Calculated properties

We ran r2SCAN+rVV10 on CsGeOS2Tl (C2/m) and found that its calculated minimum direct band gap with spin-orbit coupling is 2.87 eV.